InSc₃Y₂N₆ (C2/m) by DFT-LDA => cell volume 291.7 Å³, number of formula units Z 2
AlCoO₃ (R3c) by r²SCAN => cell volume (hexagonal axes) 254.4 Å³, number of formula units Z 6, volume per atom 8.480 Å³
HgCd₃Te₄ (P4̄3m) by Stillinger-Weber (force field) => cell volume 271.3 Å³, number of formula units Z 1
CdAt3 (C2) by GGA-PBEsol => cell volume (Z = 4) 704.5 Å³
GaInAl₂Te₄ (I222) by r²SCAN => cell volume (16 atoms) 478.4 Å³
Pt₂FeCa₇O₁₂ (R32) by PBE+U => cell volume (hexagonal axes) 849.4 Å³, number of atoms in the cell 66, volume per atom 12.87 Å³
Au₄AgCu (C2/m) by r²SCAN => cell volume (12 atoms) 199.0 Å³, volume per atom 16.58 Å³
Au₂Ag₂K₄SeS₃ (Imm2) by MACE-MPA-0 (machine-learned potential) => cell volume 645.4 Å³, number of formula units Z 2